compound & space group & functional & remark & result \\
\hline
GaAl4Sb3As2 & R3m & r²SCAN & - & volume of the conventional unit cell (hexagonal axes) 803.4 Å³; number of formula units Z 3 \\
Ag$_{2}$ZnAl$_{3}$ & #194 & r²SCAN & - & unit cell volume (12 atoms) 193.4 Å³; volume per atom 16.12 Å³ \\
Ni3TiSe2S2 & Cmm2 & r²SCAN & - & unit cell volume (16 atoms) 313.8 Å³ \\
Z-phase NbCrN & - & PBEsol & - & conventional cell volume (6 atoms) 65.31 Å³ \\
3R-molybdenum disulfide & #160 & optB88-vdW & - & unit cell volume (hexagonal axes) 165.8 Å³; number of formula units Z 3 \\
Zr3Nb2Cr3N8 & Pm & MACE-MPA-0 (machine-learned potential) & - & volume of the conventional unit cell 168.6 Å³; number of atoms in the cell 16 \\
Mg$_{2}$HfPt$_{3}$ & #164 & r²SCAN & - & volume of the unit cell 199.7 Å³; number of formula units Z 2; volume per atom 16.64 Å³ \\
Ba$_{2}$TiTaO$_{6}$ & #123 & PBEsol & - & cell volume (10 atoms) 131.3 Å³ \\
FeGa2S5 & Pmn21 & r2SCAN+rVV10 & - & cell volume V 299.7 Å³; number of atoms in the cell 16 \\
NiFe & #166 & LDA & - & unit cell volume (hexagonal axes) 61.84 Å³; number of atoms in the cell 6 \\
NaLi$_{2}$As & #225 & r2SCAN+rVV10 & - & unit cell volume (16 atoms) 258.6 Å³; volume per atom 16.16 Å³ \\
Co$_{4}$GeSi$_{3}$ & #146 & GFN1-xTB (tight binding) & - & volume of the unit cell (hexagonal axes, 24 atoms) 278.5 Å³ \\
HgZnSe2 & I-42d & r2SCAN+D3(BJ)-ATM & - & volume of the conventional unit cell 408.4 Å³; number of formula units Z 4 \\
Sr$_{3}$CaGe$_{2}$S$_{8}$ & #5 & PET-OMat-S (machine-learned potential) & - & conventional cell volume 774.0 Å³; number of atoms in the cell 28 \\
MgZnSSe & R3m & HSE06 & - & volume of the conventional unit cell (hexagonal axes) 825.4 Å³; number of atoms in the cell 36 \\
SrAl2ZrO6 & R32 & rigid-ion Morse (force field) & - & volume of the unit cell (hexagonal axes) 311.9 Å³; number of atoms in the cell 30 \\
SrSbAsO$_{6}$ & #162 & PBEsol & - & cell volume V 245.4 Å³; number of atoms in the cell 18 \\
Y$_{2}$Co$_{2}$AlAs & #99 & PBE & - & unit cell volume (6 atoms) 110.9 Å³ \\
TiFeO$_{3}$ & #161 & PBE & not the ground state & cell volume (hexagonal axes) 315.1 Å³; number of atoms in the cell 30 \\
BaAg$_{2}$SnS$_{2}$Te$_{2}$ & #5 & PBEsol+D3 & doubtful: it relaxed to a cell whose proportions differ from the given one's by over 8% & volume of the conventional unit cell 418.4 Å³; number of atoms in the cell 16; volume per atom 26.15 Å³ \\
Cd$_{5}$ZnBr$_{12}$ & #12 & r2SCAN+rVV10 & - & volume of the conventional unit cell (36 atoms) 1012 Å³ \\
SrCaMgAs$_{2}$ & #36 & HSE06 & - & unit cell volume (Z = 4) 534.9 Å³ \\
Li$_{3}$LaAu$_{4}$ & #12 & PET-MAD-S 1.6 (machine-learned potential) & - & unit cell volume (Z = 2) 298.6 Å³; volume per atom 18.66 Å³ \\
SrWO$_{2}$Se & #123 & PET-OMat-S (machine-learned potential) & - & cell volume V 92.87 Å³; number of formula units Z 1; volume per atom 18.57 Å³ \\